Computed values

| crystal | symmetry | functional | DOS at the Fermi level [per eV per atom] |
|---|---|---|---|
| BiSb3Te4Y8 | R-3m | r2SCAN+rVV10 | 0.38 |
| Hf2PtZn | P4/mmm | DFT (r2SCAN) | 0.66 |